Computed values

monoclinic In2Y4O(010) surface (No. 11), outermost layer half a plane of Y, subsurface Y2In2O by r2SCAN meta-GGA => tensile surface stress averaged over directions 0.0 N/m
2H-CaGe2(10-10) surface, outermost layer half a plane of Ge, subsurface CaGe by r2SCAN meta-GGA => tensile surface stress averaged over directions 0.6 N/m